Simulation summary

When Mg4RhPd2Ag in R-3m (-1.5% biaxial strain in the (11-20) plane) is calculated with PBEsol+DMFT, the γ is 9.216 mJ/(mol K²).